Cd6S3SeTe2 (No. 12)
functional: DFT (LDA)
remark: doubtful: it includes the strain energy of another functional's geometry
formation energy: -0.5 eV/atom

Mn2FeIr2CoAl2 (No. 115)
functional: r2SCAN+rVV10
magnetic moment: 1.4 μB/atom

KNaMnBr4 (No. 11)
functional: r2SCAN+U+rVV10
Curie Weiss temperature: -5.4 K

VPdS2 (P-6m2)
functional: DFT-PBEsol
elastic Debye temperature: 425.8 K

NbSi (Pnma), (110) surface
functional: DFT-r2SCAN
surface energy: 1.7 J/m2

ZrFe5Si3 (No. 123)
functional: DFT-r2SCAN
largest spin moment within a sphere: 2.57 μB

SnAg4In3 (No. 187)
functional: HSEsol
calculated band gap: 0.0 eV

Li3Ba2NbN4 (No. 15), positive charge carriers (holes)
functional: r2SCAN + SOC
Seebeck coefficient at 900 K (doping 1e+18 per cm³): 831 μV/K
Seebeck coefficient at 900 K (doping 1e+19 per cm³): 633 μV/K
Seebeck coefficient at 900 K (doping 1e+20 per cm³): 434 μV/K
Seebeck coefficient at 900 K (doping 1e+21 per cm³): 236 μV/K

Gd2Si4CN6 (No. 14), 155Gd Mössbauer spectrum
functional: DFT-r2SCAN
mean isomer shift against a source in SmPd3: 0.48 mm/s

SrLaFeSnO6 (No. 7)
functional: PBEsol+DMFT
remark: not the ground state
largest lasting moment of a d shell in the paramagnet: 4.698 μB
largest instantaneous moment of a d shell: 4.726 μB

alluaudite-like NaCo3(HPO4)2(PO4)
functional: r2SCAN+U
magnetic moment: 0.0 μB/atom

C12H12CdN4O5S (No. 2)
functional: r2SCAN+rVV10
hole mass (at 11° from b): 6.9 m_e
hole mass (at 19° from the normal to the bc plane): 12 m_e

LaMg9Zn3 (No. 12)
functional: DFT-r2SCAN
formation energy: -0.1 eV/atom

ScZr2 (No. 191)
functional: DFT-r2SCAN
absorption of a small sphere in water (400 to 700 nm): 9.8 μm²/μm³
absorption of a small sphere in water (700 to 1350 nm): 5.9 μm²/μm³

LiCrMo2O8 (P-1), at 300 K
functional: r2SCAN+U
frequency below which heat is carried (50%): 52 cm-1
frequency below which heat is carried (90%): 356 cm-1

Li6Si2O7 (No. 113)
functional: DFT-r2SCAN
mean on site force constant (Li): 77 N/m
mean on site force constant (Si): 754 N/m
mean on site force constant (O): 296 N/m

CsLuZnS3 (No. 63)
functional: r2SCAN+rVV10
elastic constant (C11): 88.9 GPa
elastic constant (C12): 18.2 GPa
elastic constant (C13): 14.4 GPa
elastic constant (C22): 49.3 GPa
elastic constant (C23): 13.8 GPa
elastic constant (C33): 107 GPa

Au4In2Bi3 (No. 12)
functional: r2SCAN+rVV10
resistivity times mean free path along worst axis: 20.5 ×10⁻¹⁶ Ω m²

La4AuGa3 (No. 25)
functional: DFT-r2SCAN
unscreened plasma energy of free electrons: 2.45 eV
least unscreened plasma energy over polarisations: 1.97 eV
lowest plasmon: 12.28 eV
plasmonic quality −ε1/ε2 at 633 nm: 0.06
sunlight absorbed by an opaque piece: 44 %
daylight through a 10 nm film: 25 %

vacancy-ordered double perovskite Cs2TiBr6
functional: r2SCAN+rVV10 shifted to the HSE06 gap
refractive index at long wavelengths: 2.02
electronic permittivity: 4.08
refractive index at 589 nm: 2.17
onset of direct absorption at 1 per μm: 2.87 eV
calculated onset above band gap: 0.16 eV
onset of direct absorption at 10 per μm: 3.04 eV

Al2Se3 (No. 109)
functional: r2SCAN + SOC
valence spin splitting: 0.00 meV
conduction spin splitting: 0.00 meV
conduction spin splitting coefficient α: 0.06 eV Å

MgAg3 (No. 166), spin-orbit: if heavy
functional: phonons alone in r2SCAN, at 300 K
phonon-limited resistivity at 300 K in r2SCAN, with any correction for spin-orbit coupling: 3.81 μΩ cm
mean free path of electrons at 300 K in r2SCAN, with any correction for spin-orbit coupling: 27.8 nm

cubic InSb(110)/tetragonal InGaSb2(100) [zincblende (110)]
functional: r2SCAN+rVV10
remark: not checked against measurements
valence offset (film less substrate): -0.08 eV
conduction offset (film less substrate): -0.05 eV

sinoite (Si2ON2), positive charge carriers (holes)
functional: r2SCAN + SOC
Seebeck coefficient at 900 K (doping 1e+18 per cm³): 796 μV/K
Seebeck coefficient at 900 K (doping 1e+19 per cm³): 598 μV/K
Seebeck coefficient at 900 K (doping 1e+20 per cm³): 401 μV/K
Seebeck coefficient at 900 K (doping 1e+21 per cm³): 211 μV/K

C2/c Nb2O5(100) on I-42d CuInSe2(101)
functional: r2SCAN+rVV10
work of separation: 0.357 J/m²
shortest distance across: 2.21 Å
interface dipole: 0.00762 eV

wurtzite BSb
functional: r2SCAN+D3(BJ)
highest zone-centre vibration of the computed cell: 628.7 cm⁻¹

AgBi5Te8 (No. 216)
functional: r2SCAN+rVV10
field gradient Vzz (Ag): 0.00 ×10²¹ V/m²

V15Rh (No. 221)
functional: DFT-r2SCAN
absorption of a small sphere in water (400 to 700 nm): 10 μm²/μm³
absorption of a small sphere in water (700 to 1350 nm): 4.7 μm²/μm³

BeZnPo2(103) slab (No. 122)
functional: r2SCAN+rVV10
surface energy: 0.6 J/m2

chlormanganokalite (K4MnCl6), (02-21) face
functional: DFT-r2SCAN
surface energy: 0.2 J/m2

NaAuHfO3 (P21/c)
functional: DFT-r2SCAN
formation energy: -2.3 eV/atom

Cu2Ta4O11(111) slab (No. 20)
functional: r2SCAN+U
surface energy: 1.2 J/m2